DFT results

formula  space group  functional  result
KScHf2O6  Amm2  DFT-PBEsol  volume of the unit cell (20 atoms) 270.5 Å³; volume per atom 13.53 Å³
trigonal NaAgPtF6 (sodium silver platinum fluoride)  P312, No. 149  r2SCAN+rVV10  volume of the unit cell (Z = 1) 129.8 Å³; volume per atom 14.42 Å³